Simulation summary

Calculations on CrInS3 (R3c, #161) with r2SCAN+rVV10 yield a density of 4.55 g/cm^3, an energy above the convex hull of competing phases of 49 meV atom⁻¹ and an E_coh of 3.99 eV atom⁻¹.
With r2SCAN+rVV10, we obtain for CrNa3O4 (I-42m, #121) a density of 2.68 g/cm^3, an energy above the convex hull of competing phases of 9 meV atom⁻¹ and an E_coh of 4.31 eV atom⁻¹.
Calculations on MnBaO2 (P3121, #152) with PBE yield a density of 5.48 g/cm^3, an energy above the convex hull of competing phases of 35 meV atom⁻¹ and an E_coh of 5.06 eV atom⁻¹.
Calculations on RbAg2As (P4/nmm) with r2SCAN yield a density of 5.34 g/cm^3 and an E_coh of 2.65 eV atom⁻¹.
With r2SCAN, we obtain for BeNaAs (P-6m2, #187) a density of 3.11 g/cm^3, an energy above the convex hull of competing phases of 24 meV atom⁻¹ and an E_coh of 3.09 eV atom⁻¹. In the lab, BeNaAs (Ni2In type, P63/mmc) shows a density of 3.16 g/cm³ (directly measured density).
Calculations on PdNi2F6 (P42/mnm, #136) with r2SCAN+U yield a density of 5.16 g/cm^3 and an energy above the convex hull of competing phases of 15 meV atom⁻¹.
With r2SCAN, we obtain for RhThGe (P63/mmc, #194) a density of 10.65 g/cm^3, an energy above the convex hull of competing phases of 11 meV atom⁻¹, an E_coh of 6.05 eV atom⁻¹ and a D(E_F) of 0.86 per eV per atom.